Simulation summary

With DFT-r2SCAN, we obtain for CdK2Ge2O6 in No. 20 a convex hull distance ΔE_hull of 2 meV/atom, a cohesive energy Ec of 4.32 eV/atom and a density of 3.91 g/cm³.
Calculations on In2Na2Te3S in No. 5 with r2SCAN+rVV10 yield a convex hull distance ΔE_hull of 39 meV/atom, a cohesive energy Ec of 3.06 eV/atom, a density of 4.25 g/cm³ and a formation energy per atom including spin-orbit coupling of -0.785 eV/atom.
With r2SCAN+U+rVV10, we obtain for MnBiLiBr6 in No. 163 a convex hull distance ΔE_hull of 21 meV/atom, a density of 4.86 g/cm³ and a formation energy per atom including spin-orbit coupling of -1.102 eV/atom.
With r2SCAN+rVV10, we obtain for CdCaI4 in No. 12 a convex hull distance ΔE_hull of 13 meV/atom, a cohesive energy Ec of 2.83 eV/atom, a density of 4.80 g/cm³ and a formation energy per atom including spin-orbit coupling of -1.250 eV/atom.
Calculations on PtGeTe in No. 61 with DFT-r2SCAN yield a convex hull distance ΔE_hull of 0.0 meV/atom, a cohesive energy Ec of 4.45 eV/atom, a density of 10.29 g/cm³ and a formation energy per atom including spin-orbit coupling of -0.487 eV/atom.
With DFT-r2SCAN, we obtain for VZn2AcN4 in No. 121 a convex hull distance ΔE_hull of 0.0 meV/atom, a cohesive energy Ec of 4.62 eV/atom, a density of 7.28 g/cm³ and a formation energy per atom including spin-orbit coupling of -0.836 eV/atom.
With r2SCAN+U, we obtain for CoSrBaO4 in No. 11 a convex hull distance ΔE_hull of 50 meV/atom and a density of 4.93 g/cm³.
With DFT-r2SCAN, we obtain for Nb2BaF12 in No. 1 a convex hull distance ΔE_hull of 26 meV/atom, a cohesive energy Ec of 5.26 eV/atom and a density of 3.70 g/cm³.
With r2SCAN+U, we obtain for CeNa3Br6 in No. 5 a convex hull distance ΔE_hull of 18 meV/atom and a density of 3.50 g/cm³.
With r2SCAN+rVV10, we obtain for InScZnTe3 in No. 62 a convex hull distance ΔE_hull of 57 meV/atom, a cohesive energy Ec of 3.47 eV/atom, a density of 5.69 g/cm³ and a formation energy per atom including spin-orbit coupling of -0.785 eV/atom.
Calculations on Cs2PtC2O6 in No. 12 with DFT-r2SCAN yield a convex hull distance ΔE_hull of 22 meV/atom, a cohesive energy Ec of 5.08 eV/atom, a density of 4.93 g/cm³ and a formation energy per atom including spin-orbit coupling of -1.504 eV/atom.
With r2SCAN+rVV10, we obtain for RuLa7Cl12 in No. 148 a convex hull distance ΔE_hull of 88 meV/atom, a cohesive energy Ec of 4.90 eV/atom and a density of 3.95 g/cm³.